Calculated properties

With the relaxation of a second structure type (r²SCAN), we obtain for rock salt GaN a DFT energy gap shift ΔE_g on adopting the sphalerite (B3) structure of 1.01 eV and a relative change in volume on going to the zincblende phase of 21.3 %.